formula & symmetry & theory & remark & result \\
\hline
In$_2$CoPd & No. 225 & LDA & - & total magnetic moment 0.36 μB/formula unit \\
MnZrSr$_2$O$_6$ & No. 225 & HSE06 & not the ground state & net moment 3.0 μB/formula unit \\
Ag2CuAsS4 & I-42m & HSE06 & - & magnetic moment 0.00 μB/formula unit \\
Al$_3$CuSc$_2$ & No. 194 & r2SCAN & - & total magnetic moment per formula unit 0.33 μB \\